Computed values

DFT (r2SCAN) run on tetragonal Ce4 N5 Th1 (space group I4/m) finished: energy above hull (E_hull) = 0.0 meV/atom, cohesive energy E_c = 6.30 eV per atom, electronic density of states at the Fermi level N(E_F) = 0.73 per eV per atom, bare linear specific-heat coefficient γ_b = 17.3 mJ/(mol K²), ρ = 8.58 g cm⁻³, DFT+SOC formation energy = -1.722 eV per atom
DFT (r2SCAN) run on C14 WFe2 finished: energy above hull (E_hull) = 133 meV/atom, cohesive energy E_c = 5.63 eV per atom, electronic density of states at the Fermi level N(E_F) = 0.66 per eV per atom, bare linear specific-heat coefficient γ_b = 4.71 mJ/(mol K²), ρ = 12.68 g cm⁻³, DFT+SOC formation energy = 0.139 eV per atom
DFT (r2SCAN) run on Ta5Ga2Ge (space group I4/mcm) finished: energy above hull (E_hull) = 0.0 meV/atom, cohesive energy E_c = 6.55 eV per atom, electronic density of states at the Fermi level N(E_F) = 0.41 per eV per atom, bare linear specific-heat coefficient γ_b = 7.76 mJ/(mol K²), ρ = 14.01 g cm⁻³, DFT+SOC formation energy = -0.394 eV per atom
DFT (r2SCAN) run on Ba4LaNb3O12 (space group Fmm2) finished: energy above hull (E_hull) = 71 meV/atom, cohesive energy E_c = 6.41 eV per atom, electronic density of states at the Fermi level N(E_F) = 0.15 per eV per atom, bare linear specific-heat coefficient γ_b = 7.2 mJ/(mol K²), ρ = 6.33 g cm⁻³
DFT (r2SCAN) run on TaCuAl (space group Amm2) finished: energy above hull (E_hull) = 36 meV/atom, cohesive energy E_c = 5.44 eV per atom, electronic density of states at the Fermi level N(E_F) = 0.40 per eV per atom, bare linear specific-heat coefficient γ_b = 2.85 mJ/(mol K²), ρ = 10.47 g cm⁻³, DFT+SOC formation energy = -0.296 eV per atom
DFT (r2SCAN) run on Nb14MoIn (space group P4/mmm) finished: energy above hull (E_hull) = 20 meV/atom, cohesive energy E_c = 6.15 eV per atom, electronic density of states at the Fermi level N(E_F) = 1.14 per eV per atom, bare linear specific-heat coefficient γ_b = 43.0 mJ/(mol K²), ρ = 8.68 g cm⁻³
DFT (r2SCAN) run on orthorhombic Cu3 Fe1 Hf4 (space group Pmmm) finished: energy above hull (E_hull) = 70 meV/atom, cohesive energy E_c = 5.34 eV per atom, electronic density of states at the Fermi level N(E_F) = 0.83 per eV per atom, bare linear specific-heat coefficient γ_b = 15.60 mJ/(mol K²), ρ = 12.07 g cm⁻³, DFT+SOC formation energy = -0.125 eV per atom
DFT (r2SCAN) run on monoclinic As1 Ge2 S3 Y6 (space group C2/m) finished: energy above hull (E_hull) = 16 meV/atom, cohesive energy E_c = 5.52 eV per atom, electronic density of states at the Fermi level N(E_F) = 0.17 per eV per atom, bare linear specific-heat coefficient γ_b = 4.9 mJ/(mol K²), ρ = 5.02 g cm⁻³